At the PBE level, cubic SrSnO3 [Pm-3m] shows a unit cell volume (5 atoms) of 70.32 Å³. According to GFN1-xTB (tight binding), trigonal Nb4SeS7 [P3m1, no. 156] (remark: doubtful: it relaxed to a cell whose proportions differ from the given one's by over 8%) has a cell volume of 187.9 Å³ and a number of atoms in the cell of 12. At the r2SCAN+U+rVV10 level, triclinic NaCrGe2Cl8 [P-1, no. 2] shows a unit cell volume (12 atoms) of 291.8 Å³. At the r2SCAN+rVV10 level, orthorhombic GeSe2 (germanium diselenide) [Fdd2, no. 43] shows a unit cell volume (Z = 24) of 2100 Å³.